In5AlP5Sb (space group P3m1), +2% uniaxial strain along [1-100], other dimensions held by vdW-DF2 → elastic strain energy 2.862 meV per atom, uniaxial normal stress (compression negative) 1.583 GPa
FrBi2S4 (space group P-1) by r2SCAN+rVV10 → E_hull 31 meV per atom, density 6.15 g/cm3, E_form (SOC) -0.594 eV per atom
4H-AlN (space group #186), nitrogen on the aluminum site (NAl), 2a site at x = 0, y = 0, z = 0, growth conditions giving the lowest defect formation energy by r2SCAN with HSE06 band edges (remark: further charges may be stable) → formation energy for EF in the middle of the band gap 9.23 eV
a-BC (atomic ratio B:C = 47:53, 2.710 g/cm3) by r2SCAN+rVV10 (remark: a learned potential made the glass; this method failed its lab check; its conductivities tend to be low) → Allen-Feldman thermal conductivity at 100 K 0.474 W/(m K), Allen-Feldman thermal conductivity at 150 K 0.895 W/(m K), Allen-Feldman thermal conductivity at 200 K 1.31 W/(m K), Allen-Feldman thermal conductivity at 250 K 1.66 W/(m K), Allen-Feldman thermal conductivity at 400 K 2.36 W/(m K), Allen-Feldman thermal conductivity at 500 K 2.62 W/(m K)
NaInSn2 (space group #19) by r2SCAN+rVV10 → density 5.28 g/cm3, E_hull (compound itself excluded from the hull) 5 meV per atom, atomisation energy per atom 2.89 eV per atom
a-GeAsSbTe (atomic ratio Ge:As:Sb:Te = 15:17:5:63) by r2SCAN+rVV10 (remark: a learned potential made the glass) → density 5.42 g/cm3
CaMg2Al2 (space group I4/mmm) by r2SCAN → optical reflectivity R at 450 nm 57 %, optical reflectivity R at 550 nm 55 %, optical reflectivity R at 633 nm 66 %, optical reflectivity R at 650 nm 68 %
BaPt3In4 (space group #166) by r2SCAN → electric field gradient (EFG) Vzz at barium nuclei -5.54 ×10²¹ V/m², Ba quadrupolar asymmetry parameter ηQ 0.00, Ba quadrupolar coupling magnitude 31.6 MHz, highest nuclear quadrupole resonance frequency of barium 15.8 MHz